{"compound": "U2Mo3Ge4", "space_group": "P2_1/c, monoclinic", "method": "r2SCAN", "ρλ along the worst axis [×10⁻¹⁶ Ω m²]": 33.4, "charge-current spin polarization P_j [%]": -15}
{"compound": "CaHgO2", "space_group": "R-3m, rhombohedral", "method": "r²SCAN0", "computed bandgap [eV]": 4.85}
{"compound": "HfZr5Zn6", "space_group": "Cmmm, orthorhombic", "method": "r2SCAN", "g(E_F) [per eV per atom]": 0.16}
{"compound": "In2SnO2", "space_group": "I4/mmm", "method": "r²SCAN+rVV10", "crystal density [g cm⁻³]": 6.36, "energy relative to competing phases [meV per atom]": 59, "atomisation energy per atom [eV per atom]": 4.11, "density of states at the Fermi level [per eV per atom]": 0.11}
{"compound": "SrAm3V4O16", "space_group": "P-4m2, tetragonal", "method": "r2SCAN", "spontaneous magnetization [T]": 0.19, "spin polarization at E_F [%]": 1}
{"compound": "LaAg3Se3", "space_group": "R-3", "method": "r²SCAN+rVV10", "centroid of the Ag-projected phonon DOS [1/cm]": 73, "centroid of the La-projected phonon DOS [1/cm]": 107, "centroid of the Se-projected phonon DOS [1/cm]": 136}
{"compound": "Np2Tc3Ge4", "space_group": "P2_1/c, monoclinic", "method": "r2SCAN", "ω_p [eV]": 1.56, "rms band velocity at the Fermi level [×10⁵ m/s]": 1.73, "ρ_0 × λ [×10⁻¹⁶ Ω m²]": 38.3, "minimum plasma energy ħω_p [eV]": 1.35, "largest intraband plasma frequency [eV]": 1.75, "ρλ along the most favorable axis [×10⁻¹⁶ Ω m²]": 34.1}
{"compound": "Rb3ScNb2O8", "space_group": "P-3m1", "method": "r2SCAN", "m_e* (DOS) [m0]": 2.0, "effective density of states in the conduction band at 300 K [per cm³]": 7.3e+19, "CB1–CB2 separation [eV]": 0.00, "effective mass (holes) [m0]": 3.2, "hole density-of-states effective mass [m0]": 8.2, "effective DOS N_v (T = 300 K) [per cm³]": 5.9e+20}
{"compound": "Fm-3m Al(111) on top of F-43m BeS(100), lattice match 2", "method": "r²SCAN+rVV10", "remark": "this method failed a lab check: work of separation", "interfacial work of separation [J/m2]": 0.803}
{"compound": "GaSb/In0.125Al0.875As0.375Sb0.625 on GaSb(001)", "method": "HSE06 + SOC", "band offset CBM(second layer) − CBM(first layer) [eV]": 0.278, "band offset VBM(first layer) − VBM(second layer) [eV]": 0.528, "computed band gap of the first layer [eV]": 0.589, "computed band gap of the second layer [eV]": 1.395}
{"compound": "double perovskite Sr2ScTaO6", "space_group": "P2_1/c, monoclinic", "system": "magnesium substituting for scandium", "method": "r²SCAN with HSE06 band edges", "remark": "further charges may be stable", "unpaired-spin count for q = +1": 0.00, "unpaired-spin count for q = 0": 1, "unpaired-spin count for q = -1": 0.00}
{"compound": "V3AuC", "space_group": "Pm-3m, cubic", "method": "r2SCAN", "DOS at E_F with SOC [per eV per atom]": 0.32}
{"compound": "TiCoSi", "space_group": "P31m, trigonal", "system": "rhodium substituting for silicon (next to 6 Co and 3 Ti), substituted fraction x = 1/9", "method": "HSE06", "remark": "doubtful: it includes the strain energy of another functional's geometry", "energy of substitution [eV]": 2.29}
{"compound": "Mg5ZnO6", "space_group": "P-6m2", "system": "+2% biaxial strain in the (11-20) plane, other dimensions held", "method": "HSE06+BSE", "E_B of the lowest-lying direct exciton [eV]": 0.770, "energy of the lowest optically active exciton [eV]": 3.617, "RI at 589 nm (incl. excitons)": 1.796}
{"compound": "Mg2CoCr3S8", "space_group": "R-3m", "method": "r2SCAN", "computed minimum direct energy gap [eV]": 1.21}
{"compound": "Nd2Ta2O7Cl2 (40-1)", "space_group": "C2/m, monoclinic", "system": "top layer Cl, then O, from the bulk band edges", "method": "r2SCAN", "remark": "4f levels left out", "valence band maximum below the vacuum level [eV]": 7.39}
{"compound": "MgCdSn2P4", "space_group": "I-4, tetragonal", "system": "temperature: 300", "method": "r²SCAN+rVV10", "κ_L,c(300 K) from DFT (r2SCAN) + phonon BTE [W/(m·K)]": 14.53}
{"compound": "La6RhGe2S14", "space_group": "P1, triclinic", "method": "r2SCAN", "effective hole mass 16° away from the [1−1−1] direction [m0]": 3.8, "effective hole mass 15° away from the [110] direction [m0]": 5.6, "effective hole mass 20° away from the [101] direction [m0]": 10}
{"compound": "TlCuMnS2", "space_group": "I-4m2, tetragonal", "method": "r2SCAN", "crystal density [g cm⁻³]": 6.24, "energy relative to competing phases [meV per atom]": -13, "atomisation energy per atom [eV per atom]": 3.70}
{"compound": "CdHfSb", "space_group": "P4/nmm, tetragonal", "method": "PET-OMat-S (machine-learned potential)", "Hill-averaged shear modulus G_H [GPa]": 29.15, "Young's modulus E in the Hill approximation [GPa]": 76.59, "elastic constant C11 [GPa]": 84.76, "elastic constant C12 [GPa]": 53.39, "elastic constant C13 [GPa]": 52.35, "elastic constant C33 [GPa]": 148.2}
{"compound": "Sr2MgZn2", "space_group": "P4/mbm, tetragonal", "method": "r2SCAN", "ħω_p (intraband, unscreened) [eV]": 4.09, "lowest bare plasma energy over all polarisations [eV]": 3.86, "lowest plasmon energy ħω_pl [eV]": 9.88, "localised surface plasmon Q factor (−ε_1/ε_2) for 633 nm light": 1.5, "percentage of solar radiation absorbed by an opaque slab [%]": 30, "visible light transmittance of a 10 nm film [%]": 51}
{"compound": "ZrAgAl (001)", "space_group": "Cmcm, orthorhombic", "system": "10.8 Å slab", "method": "HSE06", "remark": "doubtful: it includes the strain energy of another functional's geometry", "surface energy per unit area [J/m2]": 1.48}
{"compound": "ScRhIrGa", "space_group": "F-43m, cubic", "method": "r2SCAN", "3d-projected local density of states at the Fermi level per eV per scandium atom": 0.092, "4d-projected local density of states at the Fermi level per eV per rhodium atom": 0.14, "5d-projected local density of states at the Fermi level per eV per iridium atom": 0.11, "4s-projected local density of states at the Fermi level per eV per gallium atom": 0.003, "4p-projected local density of states at the Fermi level per eV per gallium atom": 0.071}
{"compound": "YSc2Cu", "space_group": "Cmcm", "method": "r2SCAN", "elastic modulus c44 [GPa]": 21.8, "elastic modulus c55 [GPa]": 38.7, "elastic modulus c66 [GPa]": 41.6}
{"compound": "Ca2HfZrN4", "space_group": "P2/m, monoclinic", "method": "r2SCAN", "computed bandgap [eV]": 0.83}
{"compound": "Na2NiO2", "space_group": "Cmc2_1, orthorhombic", "system": "300 K", "method": "r²SCAN+U", "lattice thermal conductivity (k_L) [W/(m·K)]": 10, "monoisotopic lattice thermal conductivity [W/(m·K)]": 10, "polycrystalline lattice thermal conductivity (100 nm grain size) [W/(m·K)]": 8.1, "lattice thermal diffusivity [mm²/s]": 3.4, "C_V [MJ/(m³ K)]": 2.90, "heat-capacity-weighted anharmonic linewidth-to-frequency ratio in percent": 1.9}
{"compound": "Sr7Al4Ge9", "space_group": "Fmm2", "method": "r2SCAN", "4d-projected local density of states at the Fermi level per eV per strontium atom": 0.43, "3p-projected local density of states at the Fermi level per eV per aluminum atom": 0.22, "4s-projected local density of states at the Fermi level per eV per germanium atom": 0.051, "4p-projected local density of states at the Fermi level per eV per germanium atom": 0.26}
{"compound": "Ca2RhPd", "space_group": "P4/mmm", "method": "r2SCAN", "ω_p [eV]": 5.22, "rms band velocity at the Fermi level [×10⁵ m/s]": 7.59, "ρ_0 × λ [×10⁻¹⁶ Ω m²]": 14.9, "minimum plasma energy ħω_p [eV]": 4.67, "largest intraband plasma frequency [eV]": 6.17, "ρλ along the most favorable axis [×10⁻¹⁶ Ω m²]": 11.8}
{"compound": "Sr3Ag2Ga4", "space_group": "C2/m, monoclinic", "method": "r2SCAN", "ħω_p (intraband, unscreened) [eV]": 3.73, "lowest bare plasma energy over all polarisations [eV]": 2.75, "lowest plasmon energy ħω_pl [eV]": 11.46, "localised surface plasmon Q factor (−ε_1/ε_2) for 633 nm light": 0.81, "percentage of solar radiation absorbed by an opaque slab [%]": 37, "visible light transmittance of a 10 nm film [%]": 39}
{"compound": "Lu3CdN", "space_group": "Pm-3m, cubic", "method": "r2SCAN", "g(E_F) [per eV per atom]": 0.14}
{"compound": "Ru2NiAl3", "space_group": "P4/mmm, tetragonal", "method": "r2SCAN", "reflectivity at 589 nm [%]": 43.60, "refractive index n (λ = 589 nm)": 2.222, "extinction coefficient κ (λ = 589 nm)": 2.319, "refractive index n (λ = 193 nm)": 2.255, "extinction coefficient κ (λ = 193 nm)": 1.548}
{"compound": "Nb4SiGe3Se4", "space_group": "I-42m, tetragonal", "method": "LDA", "average DOS within approximately ±0.4 eV of the Fermi level [states/eV per atom]": 0.475}